Calculated properties

r²SCAN+rVV10 gives C16H10BrNO4 in P-1 a hole effective mass mh* at 11° from [100] of 11 m₀ and an effective mass of holes at 12° to the ab-plane normal of 22 m₀.
r²SCAN+rVV10 gives C16H19BrO3 in P-1 a hole effective mass along [111] of 4.3 m₀ and a hole mass mh at 19 degrees from [10−1] of 34 m₀.
r2SCAN predicts that barium silver plutonium oxide (BaAgPuO5) in C2/c has a hole mass mh at 7 degrees from [101] of 2.6 m₀, a hole effective mass along the b axis of 5.6 m₀ and a hole mass mh at 9 degrees from [10−1] of 6.2 m₀.
r2SCAN predicts that Ba3Sr4B3O9F5 in P6_3mc has a c-axis hole mass mh,c of 17 m₀.
r2SCAN gives lanthanum molybdenum oxide (La2MoO6) in P2_1/c a hole effective mass along the b axis of 2.5 m₀, a c-axis hole mass mh,c of 5.2 m₀ and a mh* normal to the bc plane of 11 m₀.
r2SCAN predicts that barium magnesium hydride (Ba2Mg7H18) in P-1 has a hole mass mh at 6 degrees from [111] of 1.3 m₀, a hole mass mh at 16 degrees from [10−1] of 1.6 m₀ and an effective mass of holes at 16° to the b-axis of 2.2 m₀.
r²SCAN+rVV10 gives ordered Rb1.5Li0.5CeSe3 in C2/m a hole effective mass mh* at 4° from [100] of 2.1 m₀, a hole effective mass along the b axis of 2.2 m₀ and an effective mass of holes at 4° to the ab-plane normal of 12 m₀.
r²SCAN+rVV10 predicts that KBiCl6 in P1 has a hole effective mass mh* at 13° from [100] of 0.89 m₀, a hole mass mh at 20 degrees from [1−10] of 2.5 m₀ and an effective mass of holes at 6° to the ab-plane normal of 20 m₀.
r2SCAN predicts that LiNb3O8 in Cm has a hole effective mass along the b axis of 2.0 m₀ and a hole effective mass mh* at 10° from the (100) normal of 33 m₀.
r²SCAN+U gives FeMg7Si4O16 in P-1 an a-axis hole effective mass of 31 m₀.
r²SCAN+rVV10 predicts that K2TeI4Cl2 in C2/m has a hole effective mass along the b axis of 0.70 m₀, a hole mass 2° off the c-axis of 0.91 m₀ and a hole effective mass mh* at 2° from the (100) normal of 25 m₀.
r²SCAN+U predicts that RaMnF6 in R-3m has a mh (∥ ab) of 4.1 m₀ and a c-axis hole mass mh,c of 11 m₀.
r2SCAN predicts that Ba2GeO4 in P2_1/c has a hole effective mass along the b axis of 2.8 m₀, a hole effective mass mh* at 25° from the (100) normal of 4.3 m₀ and a hole mass 25° off the c-axis of 21 m₀.
r²SCAN+rVV10 predicts that Ag2TlSbCl6 in R-3 has a mh (∥ ab) of 2.4 m₀ and a c-axis hole mass mh,c of 4.1 m₀.
r²SCAN+rVV10 predicts that NH4H2PO3 in P21/c has a c-axis hole mass mh,c of 2.9 m₀, a hole effective mass along the b axis of 5.6 m₀ and a mh* normal to the bc plane of 18 m₀.
r²SCAN+rVV10 predicts that zinc scandium indium telluride (ZnScInTe3) in Cmcm has a hole effective mass along the b axis of 0.33 m₀, an a-axis hole effective mass of 0.47 m₀ and a c-axis hole mass mh,c of 0.97 m₀.
r²SCAN+U+rVV10 gives strontium cobalt chloride (SrCoCl4) in I4_1/a a mh (∥ ab) of 10 m₀.
r²SCAN+rVV10 predicts that CuRb2Br2Cl4 in I4/mmm has a mh (∥ ab) of 1.1 m₀.
r²SCAN+rVV10 gives (C4H6O2N2)(C4H4O4) in P-1 a hole mass mh at 12 degrees from [1−10] of 1.6 m₀, a hole mass mh at 14 degrees from [10−1] of 3.7 m₀ and a hole mass mh at 28 degrees from [111] of 25 m₀.
r²SCAN+rVV10 gives SnCdNa2Se2S2 in C2 a hole effective mass along the b axis of 1.3 m₀, a hole effective mass mh* at 4° from [100] of 1.4 m₀ and an effective mass of holes at 4° to the ab-plane normal of 2.1 m₀.
r2SCAN gives KNd(NH2)4 in C2/c a hole effective mass mh* at 5° from [100] of 3.4 m₀, a hole effective mass along the b axis of 7.0 m₀ and an effective mass of holes at 5° to the ab-plane normal of 8.9 m₀.
r²SCAN+U gives Cs3Mo4O16P3 in P1 a c-axis hole mass mh,c of 2.1 m₀, a hole effective mass along the b axis of 7.6 m₀ and a mh* normal to the bc plane of 43 m₀.
r²SCAN+rVV10 gives HfIn2I2Cl4 in C2/m a hole effective mass along the b axis of 0.30 m₀, a hole mass mh at 19 degrees from [101] of 0.83 m₀ and a hole mass mh at 12 degrees from [10−1] of 3.7 m₀.
r2SCAN predicts that potassium silver indium fluoride (KAgInF6) in C2 has a hole effective mass mh* at 14° from [100] of 5.0 m₀ and an effective mass of holes at 14° to the ab-plane normal of 42 m₀.
r²SCAN+U predicts that Sr2CrWO6 in I4/mmm has a mh (∥ ab) of 0.93 m₀.
r2SCAN predicts that rubidium gadolinium indium oxide (Rb2GdInO4) in P-3m1 has a mh (∥ ab) of 1.6 m₀.
r2SCAN predicts that Ti3MgLa2Ba2O12 in R-3m has a mh (∥ ab) of 1.8 m₀ and a c-axis hole mass mh,c of 2.0 m₀.
r²SCAN+rVV10 gives CsRbP3 in Fmmm a hole effective mass along the b axis of 0.53 m₀, a c-axis hole mass mh,c of 0.99 m₀ and an a-axis hole effective mass of 1.4 m₀.
r2SCAN predicts that silver tantalum oxide (AgTaO3) in R-3 has a mh (∥ ab) of 4.0 m₀ and a c-axis hole mass mh,c of 1.6 m₀.
r²SCAN+rVV10 predicts that BaAu2Br8 in I422 has a mh (∥ ab) of 4.0 m₀ and a c-axis hole mass mh,c of 2.2 m₀.
r2SCAN gives CaZn3C4O12 in R32 a mh (∥ ab) of 2.7 m₀ and a c-axis hole mass mh,c of 6.8 m₀.
r2SCAN gives double perovskite NbGdSr2O6 a hole mass 2° off the c-axis of 3.2 m₀, a hole effective mass along the b axis of 3.7 m₀ and a hole effective mass mh* at 2° from the (100) normal of 4.3 m₀.